Calculated properties

- cubic ScTiIrCu [F-43m]: r2SCAN meta-GGA density of states at the Fermi level with spin-orbit coupling 0.86 per eV per atom, spin-orbit-corrected cohesive energy E$_{coh}$ 5.34 eV atom⁻¹
- triclinic MnTaO$_3$F [P-1]: r²SCAN+U second-order elastic constant C$_{44}$ 27.5 GPa, second-order elastic constant C$_{55}$ 32.0 GPa, second-order elastic constant C$_{66}$ 42.3 GPa, second-order elastic constant C$_{14}$ 7.9 GPa, second-order elastic constant C$_{15}$ 0.0 GPa, second-order elastic constant C$_{16}$ -0.3 GPa
- tetragonal Zn$_4$BeS$_5$ [I-4m2]: r2SCAN meta-GGA low-frequency dielectric constant 8.4
- a-InTe$_4$: r²SCAN+rVV10 gravimetric density 5.731 g/cc, mean number of nearest neighbours 2.867, average bond length d$_{avg}$ 2.859 Å, ΔE$_{form}$ -0.104 eV atom⁻¹
- triclinic ordered AuIn$_{0.8}$Ga$_{0.2}$ [P1]: r2SCAN meta-GGA ω$_p$ 6.58 eV, rms Fermi velocity ⟨v_F²⟩^(1/2) 10.3 ×10⁵ m/s, ρλ 12.3 ×10⁻¹⁶ Ω m², lowest free-carrier plasma energy 6.26 eV, ħω_p (max) 7.01 eV, ρ$_{0λ}$ along the best axis 11.2 ×10⁻¹⁶ Ω m²
- orthorhombic CaSnSSe [Pmm2]: DFT (PBEsol) (remark: without LO-TO splitting) highest-frequency Γ mode without LO–TO splitting 201 cm^-1
- tetragonal BaCuAgSb$_2$ [P4/nmm], (001)-oriented surface, Ba termination above Sb: r²SCAN+rVV10 work function Φ 2.16 eV
- cubic Sr$_3$Co$_4$Ge$_4$ [I-43m]: r2SCAN meta-GGA G 48.4 GPa, E-modulus 119 GPa, Poisson's ratio (μ) 0.23, volumetric mass density 6.22 g/cc, bulk modulus −V(∂P/∂V) 72.9 GPa, universal anisotropy 0.15
- orthorhombic CrRu$_5$Ir$_6$ [Cmmm]: r2SCAN meta-GGA net magnetic moment μ 0.00 μB/atom
- Rb2TaNbO6 [Imm2]: HSE06 hybrid DFT E$_f$ -2.61 eV atom⁻¹
- ZnS0.25Se0.4375Te0.3125/Ge on Ge(110): HSE06 with spin–orbit coupling (remark: this method failed a lab check: barrier for electrons) conduction band lineup (second layer measured from the first layer) -0.116 eV
- tetragonal B$_3$As$_2$Sb [I-4m2], +2.25% shear deformation between [001] and [110]: DFT (PBEsol) calculated direct gap E$_g$,dir 0.759 eV
- tetragonal LiBaZr$_2$F$_{11}$ [I4/m], free carriers (electrons): HSE06 with spin–orbit coupling (remark: The electrons are so heavy that they may hop rather than move in bands, which the calculation assumes) Seebeck coefficient S at room temperature and doping concentration 1e+18 cm⁻³ -804 μV/K, Seebeck coefficient S at room temperature and doping concentration 1e+19 cm⁻³ -606 μV/K, Seebeck coefficient S at room temperature and doping concentration 1e+20 cm⁻³ -407 μV/K, Seebeck coefficient S at room temperature and doping concentration 1e+21 cm⁻³ -201 μV/K
- orthorhombic CuGa$_2$O(SeO$_3$)$_3$ [Pmna]: r²SCAN shifted to the HSE06 gap direct absorption onset at α = 1 μm⁻¹ 3.52 eV, calculated absorption onset relative to the band gap 0.12 eV, direct-transition absorption coefficient α(589 nm) 0.00 per μm, theoretical maximum power conversion efficiency of a 0.5 μm thick solar cell from direct absorption 1.0 %
- orthorhombic Ta$_3$Ir$_2$NiZnAl$_2$ [Amm2]: HSE12s mean atomic volume 15.0 Å³ per atom
- MnNi2AgN [P4/mmm, No. 123]: r2SCAN meta-GGA ω$_p$ 2.20 eV, rms Fermi velocity ⟨v_F²⟩^(1/2) 2.61 ×10⁵ m/s, ρλ 30.2 ×10⁻¹⁶ Ω m², lowest free-carrier plasma energy 2.01 eV, ħω_p (max) 2.29 eV, ρ$_{0λ}$ along the best axis 27.4 ×10⁻¹⁶ Ω m²
- monoclinic Ba$_2$LaInSe$_4$ [P2/m]: r²SCAN+rVV10 electron DOS mass m$_{de}$ 0.72 m_0, N$_C$ (300 K) 1.5e+19 per cm³, gap to the next-higher conduction band 1.36 eV, hole eff. mass 0.40 m_0, valence-band density-of-states effective mass 0.41 m_0, valence-band effective DOS at room temperature 6.6e+18 per cm³
- monoclinic Mn$_3$Ti$_3$Sn$_2$O$_{16}$ [Cm]: r²SCAN+U E$_f$ -2.31 eV atom⁻¹
- orthorhombic Ba$_2$GeS$_4$ [Pnma]: r²SCAN+rVV10 bulk modulus divided by modulus of rigidity 2.69, longitudinal wave velocity 3.71 km/s, sound velocity v$_T$ (shear mode) 1.85 km/s, average speed of sound 2.07 km/s, Debye temperature θ$_D$ 206 K, minimum lattice thermal conductivity κ$_{min}$ 0.46 W/mK
- monoclinic Na$_3$Ca$_2$RuO$_6$ [C2/m]: r²SCAN with spin–orbit coupling magneto-crystalline anisotropy energy density K$_{MCA}$ 0.15 MJ/m³, magnetocrystalline energy 0.14 meV per magnetic atom
- monoclinic Al$_4$(P$_2$S$_6$)$_3$ [C2], neutral V$_\text{S}$, Wyckoff 4c, x = 0.08, y = 0.02, z = 0.76, sulfur-rich: r²SCAN+rVV10 formation energy without structural relaxation 1.65 eV, total moment difference (final − initial) 0.0 Bohr magnetons
- hexagonal SrPtZn [P6$_3$/mmc], keeping the BaPtZn lattice: HSE12 minimum optical phonon frequency ω$_{min}$ at the Γ point (imaginary modes negative) 42.67 cm^-1
- orthorhombic MnNi$_5$ [Cmmm], (010)-oriented surface, 15.7-Å-thick slab: HSE06 hybrid DFT (remark: doubtful) work function Φ 4.40 eV
- tetragonal Y$_4$CuSe$_3$ [I4/mmm]: r2SCAN meta-GGA ⟨ε$_2$^inter⟩ (800–2500 nm) 19